{"compound": "Ruddlesden–Popper Ba3Hf2S7", "space_group": "I4/mmm", "method": "r2SCAN+rVV10 shifted to the HSE06 gap", "calculated absorption onset relative to the band gap [eV]": 0.37, "direct absorption edge (α = 10 μm⁻¹) [eV]": 2.73, "coefficient of direct absorption for 589 nm light [per μm]": 1.0, "ideal PCE at 0.5 μm absorber thickness (direct transitions only) [%]": 16.2}
{"compound": "Hf-Zr-Al-O-N glass (cation ratio Hf:Zr:Al = 46:36:18, N/(N+O) = 0.13)", "method": "r2SCAN with HSE06's shift", "remark": "a learned potential made the glass", "calculated Eg (Tauc) [eV]": 4.159, "n(633 nm)": 2.165}
{"compound": "orthorhombic BaCaSb2Sn", "space_group": "Cmc2_1", "method": "r2SCAN+rVV10 shifted to the HSE06 gap", "static index of refraction (electronic only)": 4.55, "clamped-ion dielectric permittivity ε(∞)": 20.7, "refractive index n (λ = 589 nm)": 3.88, "Δn (long-wavelength limit)": 1.675, "Δn at 589 nm": 1.829, "direct absorption edge (α = 1 μm⁻¹) [eV]": 0.35}
{"compound": "tetragonal ordered ZnSe0.2Te0.8", "space_group": "I-4", "system": "at the lattice parameters of Zn5STe4", "method": "HSE06", "calculated energy gap [eV]": 2.29}
{"compound": "cubic ordered CdTe0.75Se0.25", "space_group": "P-43m", "system": "Te self-interstitial (Te_i)", "method": "HSE06", "(+2/+1) defect level above the top of the valence band [eV]": 0.24, "(+2/+1) defect level below the bottom of the conduction band [eV]": 1.20, "(+1/0) defect level above the top of the valence band [eV]": 0.29, "(+1/0) defect level below the bottom of the conduction band [eV]": 1.16}
{"compound": "wurtzite gallium nitride", "space_group": "P6_3mc", "system": "C–S complex (C_Ga–S_N)", "method": "HSE06", "remark": "the host may rearrange around C_Ga–S_N(0)", "E_bind (energy released on pairing) for C_Ga^+1 + S_N^+1 + 2 e⁻ → (C_Ga-S_N)^0 [eV]": 1.34}
{"compound": "Cu2PtGa", "space_group": "Pmmn", "method": "r2SCAN", "absorptive part of the interband relative permittivity at 3 eV": 8.4, "absorptive part of the interband relative permittivity at 5 eV": 6.9}
{"compound": "SrCaAu2Si2", "space_group": "P-3m1", "method": "PBEsol", "ΔHf [eV per atom]": -0.66}
{"compound": "orthorhombic CFeW", "space_group": "Pnma", "method": "r2SCAN", "rigidity modulus [GPa]": 136, "Young's modulus E [GPa]": 354}
{"compound": "monoclinic Au3La2O6Y", "space_group": "C2/m", "method": "SevenNet-l3i5 (machine-learned potential)", "GH [GPa]": 19.84, "modulus of elasticity (Hill average) [GPa]": 55.90, "Poisson's ratio (Hill)": 0.409, "polycrystalline longitudinal sound velocity [km/s]": 4.075, "transverse acoustic velocity vT in polycrystalline form [km/s]": 1.602, "elastic-constant Debye temperature TD [K]": 203.1}
{"compound": "orthorhombic CoHf2Sn3", "space_group": "Cmmm", "method": "HSE06", "average DOS within approximately ±0.2 eV of the Fermi level [states/eV per atom]": 0.501}
{"compound": "tetragonal CuMg30O32Zn", "space_group": "P4/mmm", "method": "r2SCAN", "net magnetization [μB per atom]": 0.02}
{"compound": "Ca3GeO", "space_group": "Pnma", "system": "(001) surface, ending in 2 Ca over Ca, from the bulk band edges", "method": "r2SCAN", "remark": "The ionisation energy lies outside the usual range, so it may be wrong", "surface ionization energy [eV]": 1.77}
{"compound": "trigonal Br2Gd2Si", "space_group": "P-3m1", "method": "r2SCAN+rVV10", "density of states effective mass for electrons [m_0]": 1.1, "conduction band effective density of states Nc at 300 K [cm⁻³]": 2.7e+19, "CB1–CB2 separation within the CBM spin channel [eV]": 0.00, "hole effective mass mh* [m_0]": 1.5, "hole density-of-states effective mass [m_0]": 2.4, "effective density of states at the valence band edge at 300 K [cm⁻³]": 9.5e+19}
{"compound": "rhombohedral Cu2InRhSc4", "space_group": "R-3m", "method": "r2SCAN", "ρλ along the worst axis [×10⁻¹⁶ Ω m²]": 16.3}
{"compound": "hexagonal CuHfP", "space_group": "P-6m2", "method": "MACE-MPA-0 (machine-learned potential)", "wavenumber of the lowest-lying optical phonon at the Brillouin zone centre (negative if imaginary) [1/cm]": 55.38}